{"compound": "Pb4ZnSe3Te2", "space_group": "R-3m", "method": "GFN1-xTB (tight binding)", "unit cell volume (hexagonal axes, 30 atoms) [Å³]": 802.7, "volume per atom [Å³]": 26.76}
{"compound": "In₂Sn₅Ir₄Te₆", "space_group": "P1", "method": "r2SCAN meta-GGA", "cell volume [Å³]": 425.2, "number of formula units Z": 1}
{"compound": "La₂GaAlO₆", "space_group": "P4/mbm", "method": "MACE-MPA-0 (machine-learned potential)", "unit cell volume [Å³]": 232.4, "number of formula units Z": 2, "volume per atom [Å³]": 11.62}
{"compound": "InGa2", "space_group": "C2/m", "method": "HSE06 hybrid DFT", "volume of the conventional unit cell (6 atoms) [Å³]": 127.3, "volume per atom [Å³]": 21.22}
{"compound": "TiIn₂Sn", "space_group": "Cmce", "method": "r2SCAN meta-GGA", "conventional cell volume [Å³]": 817.3, "number of atoms in the cell": 32, "volume per atom [Å³]": 25.54}
{"compound": "Sr2As", "space_group": "R-3m", "method": "r2SCAN meta-GGA", "cell volume (hexagonal axes) [Å³]": 406.2, "number of formula units Z": 3}
{"compound": "TaNi₂Al₃", "space_group": "P4/mmm", "method": "HSE06 hybrid DFT", "unit cell volume [Å³]": 79.82, "number of atoms in the cell": 6, "volume per atom [Å³]": 13.30}
{"compound": "MgSnAs₂", "space_group": "Pna2₁", "method": "r2SCAN meta-GGA", "unit cell volume [Å³]": 443.0, "number of formula units Z": 4, "volume per atom [Å³]": 27.69}
{"compound": "CsMg₂BiTe", "space_group": "Pnma", "method": "HSE06+D3", "conventional cell volume (Z = 4) [Å³]": 653.2, "volume per atom [Å³]": 32.66}
{"compound": "In₂O₃", "space_group": "P3₁21", "method": "MACE-MPA-0 (machine-learned potential)", "cell volume (Z = 3) [Å³]": 190.8}
{"compound": "zinc-blende BP", "method": "DFT (PBE)", "cell volume V (Z = 4) [Å³]": 94.26}
{"compound": "Pb₂CdS₂Se", "space_group": "Immm", "method": "DFT (PBEsol)", "cell volume V [Å³]": 293.6, "number of formula units Z": 2}
{"compound": "Ca₄MnCoTa₂O₁₂", "space_group": "P1̄", "method": "DFT (PBEsol)", "remark": "doubtful", "conventional cell volume (Z = 1) [Å³]": 224.5}
{"compound": "NaFePO4", "space_group": "Pnma", "method": "r²SCAN+U", "unit-cell volume (Z = 4) [Å³]": 310.8}
{"compound": "NaNbTe₂", "space_group": "P6̄m2", "method": "HISS+SOC", "cell volume [Å³]": 100.6, "number of formula units Z": 1}
{"compound": "Co₅NiAl₆", "space_group": "P2/m", "method": "DFT (PBEsol)", "volume of the conventional unit cell (Z = 1) [Å³]": 136.1}